formula, space group, case, functional, result
monoclinic AsGa₄NP₂, "Cm, monoclinic", -3% strain applied along the [001] axis, SOGGA, "strain energy E_s 7.100 meV per atom; σ (uniaxial, tension positive) -4.099 GPa"
tetragonal BiCu₂LiS₄, "I4̄2m, tetragonal", "+1.5% (001) biaxial strain, out-of-plane dimension fixed", PET-MAD-S 1.6 (machine-learned potential), strain energy E_s 3.122 meV per atom; mean biaxial stress (tension positive) 1.542 GPa